Calculated properties

According to PET-MAD-S 1.6 (machine-learned potential), Ga5P2AsSb2 (space group R3m) has a unit cell volume (hexagonal axes, 30 atoms) of 722.3 Å³ and a volume per atom of 24.08 Å³.
At the SCAN level, Ti2Cd (space group I4/mmm, #139) shows a unit cell volume of 107.6 Å³, a number of formula units Z of 2 and a volume per atom of 17.93 Å³.
According to r2SCAN, Li2SiO3 (space group Cmc2_1, #36) has a unit cell volume of 234.0 Å³ and a number of formula units Z of 4.
At the r²SCAN+U level, TlAlVF6 (space group Imma) shows a unit cell volume of 512.6 Å³ and a number of atoms in the cell of 36.
At the PBEsol level, W2CrAlN2 (space group P4mm, #99) shows a unit cell volume of 66.69 Å³ and a number of formula units Z of 1.
According to MACE-MPA-0 (machine-learned potential), RuPtCuAl (space group F-43m, #216) has a unit cell volume of 225.7 Å³ and a number of formula units Z of 4.
According to PBE, NaH (space group Fm-3m) has a unit cell volume of 113.1 Å³ and a number of formula units Z of 4.
According to r2SCAN, Rb3CmF8 (space group I4/mmm, #139) has a unit cell volume (24 atoms) of 459.1 Å³ and a volume per atom of 19.13 Å³.
According to MACE-MPA-0 (machine-learned potential), Sn3O4 (space group P4_2/mbc, #135) has a unit cell volume of 484.8 Å³ and a number of atoms in the cell of 28.
According to r²SCAN+D3(BJ)-ATM, K2TaBiO6 (space group Fm-3m, #225) has a unit cell volume of 536.5 Å³, a number of atoms in the cell of 40 and a volume per atom of 13.41 Å³.
At the MACE-MPA-0 (machine-learned potential) level, RuCo4Rh4 (space group Cm) shows a unit cell volume (18 atoms) of 233.4 Å³ and a volume per atom of 12.97 Å³.
At the PET-OMat-S (machine-learned potential) level, RuRhAl2 (space group P4/mmm, #123) shows a unit cell volume (4 atoms) of 54.08 Å³.
According to PBEsol, Zr2CoNiIn (space group Cmmm, #65) has a unit cell volume of 331.4 Å³ and a number of atoms in the cell of 20.
According to r²SCAN+rVV10, CsCmTe4 (space group P4/nbm, #125) has a unit cell volume (12 atoms) of 450.2 Å³.
At the HSE06+D3 level, Zr5Sn3 (space group P6_3/mcm, #193) shows a unit cell volume of 342.7 Å³ and a number of formula units Z of 2.
According to r2SCAN, YTh31 (space group Pm-3m, #221) has a unit cell volume of 1030 Å³ and a number of formula units Z of 1.
At the mBEEF level, Hf3Nb3Ge2Si (space group P-62m) shows a unit cell volume of 158.0 Å³ and a number of atoms in the cell of 9.
According to r²SCAN+D3(BJ), GaTe (space group R3m, #160) has a unit cell volume (hexagonal axes, Z = 6) of 364.2 Å³.
According to PBEsol, Be4CdTe5 (space group P3m1, #156) has a unit cell volume of 485.1 Å³ and a number of formula units Z of 2.
According to r2SCAN, KTcO(PO4) (space group Pna2_1, #33) has a unit cell volume of 895.4 Å³ and a number of formula units Z of 8.
According to r2SCAN, Ta4ReC4 (space group I4/m) has a unit cell volume of 211.7 Å³ and a number of formula units Z of 2.
According to r2SCAN, ScNiGa5 (space group P4/mmm, #123) has a unit cell volume of 111.5 Å³ and a number of atoms in the cell of 7.
According to PBE, Ga3PSb2 (space group Imm2, #44) has a unit cell volume of 324.8 Å³ and a number of formula units Z of 2.
At the PBEsol level, Nb3Fe2Ni (space group I4/mmm, #139) shows a unit cell volume of 335.7 Å³ and a number of formula units Z of 4.